Simulation summary

formula & space group & method & remark & result \\
\hline
LiScNbAl & F-43m & r²SCAN & - & unit cell volume 281.4 Å³; number of atoms in the cell 16; volume per atom 17.59 Å³ \\
hexagonal Ni2In & - & GGA-PBE & - & unit cell volume 84.97 Å³; number of atoms in the cell 6 \\
InSnBSe5 & P3 & r2SCAN+rVV10 & - & unit cell volume 1146 Å³; number of formula units Z 6; volume per atom 23.87 Å³ \\
Ti4NbBi4 & I4/m & r²SCAN & - & unit cell volume (Z = 2) 420.7 Å³; volume per atom 23.37 Å³ \\
KAsF6 & C2/m & PET-MAD-S 1.6 (machine-learned potential) & - & unit cell volume (Z = 2) 237.1 Å³ \\
HfTiIr2Co2Ga2 & P-4m2 & PET-OMat-S (machine-learned potential) & - & unit cell volume 115.1 Å³; number of formula units Z 1; volume per atom 14.38 Å³ \\
InAl2As3 & I-4m2 & PET-OMAD-S (machine-learned potential) & - & unit cell volume 294.6 Å³; number of atoms in the cell 12 \\
Mo2SSe3 & P3m1 & GFN1-xTB (tight binding) & doubtful: it relaxed to a cell whose proportions differ from the given one's by over 8% & unit cell volume 117.6 Å³; number of formula units Z 1; volume per atom 19.60 Å³ \\
NaBe2In3F8 & P-3m1 & r²SCAN & - & unit cell volume 209.4 Å³; number of formula units Z 1 \\
Ni2Si & I4/mmm & r2SCAN+rVV10 & - & unit cell volume (6 atoms) 72.31 Å³; volume per atom 12.05 Å³ \\
Ag2In2GeO6 & C2/m & MACE-MPA-0+D3(BJ) (machine-learned potential) & - & unit cell volume (Z = 2) 332.8 Å³ \\
K2Ti3F12 & I4mm & r2SCAN+U & - & unit cell volume 534.5 Å³; number of formula units Z 2; volume per atom 15.72 Å³ \\
AgNi2Ga & P4/mmm & HSE06 & - & unit cell volume 51.66 Å³; number of formula units Z 1 \\
ScAlO3 & P6_3/mmc & r²SCAN & - & unit cell volume 103.5 Å³; number of formula units Z 2 \\
Ba2TaSnO6 & P4/mmm & MACE-MPA-0 (machine-learned potential) & - & unit cell volume 153.4 Å³; number of atoms in the cell 10 \\
theta-CuGa2 & - & r²SCAN & - & unit cell volume (Z = 1) 45.61 Å³ \\
Ni2AgPb & I4/mmm & LDA & - & unit cell volume 114.3 Å³; number of atoms in the cell 8 \\
SrCaF4 & P-6 & r²SCAN & - & unit cell volume 238.3 Å³; number of formula units Z 3; volume per atom 13.24 Å³ \\
KTaW3O12 & R-3 & HSE06 & - & unit cell volume (hexagonal axes, Z = 6) 1644 Å³ \\
Ba2OsH6 & Fm-3m & WC & - & unit cell volume (36 atoms) 508.5 Å³ \\
UO3 & Pm-3m & r2SCAN+U & - & unit cell volume 71.04 Å³; number of atoms in the cell 4; volume per atom 17.76 Å³ \\
Cu2SiSe3 & Cc & r2SCAN+rVV10 & - & unit cell volume (Z = 4) 489.4 Å³ \\
Cd3Zn2S4Te & Imm2 & optB88-vdW & - & unit cell volume 505.8 Å³; number of atoms in the cell 20; volume per atom 25.29 Å³ \\
Mg3Rh5B2 & P4/mbm & r²SCAN & - & unit cell volume 260.0 Å³; number of formula units Z 2; volume per atom 13.00 Å³ \\